Compound & Symmetry & Theory & Remark & Direct absorption onset at α = 1 μm⁻¹ [eV] & Theoretical absorption onset relative to the band gap [eV] & Direct absorption onset at α = 10 μm⁻¹ [eV] & Direct-transition absorption coefficient α(589 nm) [per μm] & Ideal solar cell efficiency for a 0.5 μm thick absorber with direct absorption only [%] \\
\hline
Ba$_2$Ta$_2$S$_7$ & C2/m & r²SCAN+rVV10 shifted to the HSE06 gap & - & 3.03 & 0.27 & 3.14 & 0.00 & 4.1 \\
Mg2OS & Pmmn & r²SCAN shifted to the HSE06 gap & - & 4.73 & 0.38 & 5.84 & 0.00 & 0.0 \\
ordered K$_{1.5}$Na$_{0.5}$F$_3$ & C2/c & r²SCAN shifted to the HSE06 gap & - & 2.78 & 0.01 & 2.78 & 0.00 & 5.5 \\
SmBrClF & R3m & r²SCAN+rVV10 shifted to the HSE06 gap & 4f levels left out & 5.30 & 0.06 & 6.41 & 0.00 & 0.0 \\
Cs$_2$Pb(NO$_3$)$_2$Cl$_2$ & I4$_1$/amd & r²SCAN shifted to the HSE06 gap + spin-orbit coupling & - & 3.22 & 0.00 & 4.18 & 0.00 & 2.7 \\
SbF$_3$ & P4/nmm & r²SCAN+rVV10 shifted to the HSE06 gap & - & 4.60 & 0.00 & 4.78 & 0.00 & 0.0 \\
MgPdCm$_2$O$_6$ & P2$_1$/c & r²SCAN shifted to the HSE06 gap & - & 3.29 & 0.10 & 3.48 & 0.00 & 2.3 \\
CsKSb$_2$O$_4$ & C2 & r²SCAN shifted to the HSE06 gap & - & 3.45 & 0.09 & 4.54 & 0.00 & 1.4 \\
ThZr$_2$F$_{12}$ & C2/m & r²SCAN shifted to the HSE06 gap & - & 8.39 & 0.29 & 8.69 & 0.00 & 0.0 \\
ErYO$_2$(CN$_2$) & P3m1 & r²SCAN shifted to the HSE06 gap & 4f levels left out & 6.01 & 0.79 & 6.32 & 0.00 & 0.0 \\
C$_{11}$H$_{10}$Cl$_2$N$_2$ & Cc & r²SCAN+rVV10 shifted to the HSE06 gap & - & 3.76 & 0.01 & 3.79 & 0.00 & 0.4 \\
RbSbSeO$_6$ & P312 & r²SCAN shifted to the HSE06 gap & - & 4.90 & 0.53 & 5.30 & 0.00 & 0.0 \\
Ce$_4$O$_4$Br$_3$Cl & Amm2 & r²SCAN+rVV10 shifted to the HSE06 gap & - & 3.63 & 0.40 & 7.04 & 0.00 & 1.1 \\
In2PaCl6 & P21/c & r²SCAN+rVV10 shifted to the HSE06 gap & - & 3.89 & 0.63 & 5.75 & 0.00 & 0.4 \\
C$_5$H$_5$AuClNO & P-1 & r²SCAN+rVV10 shifted to the HSE06 gap & - & 3.04 & 0.14 & 3.10 & 0.00 & 4.2 \\
ScAm(BO$_3$)$_2$ & R-3 & r²SCAN shifted to the HSE06 gap & - & 3.29 & 0.15 & 5.61 & 0.00 & 1.7 \\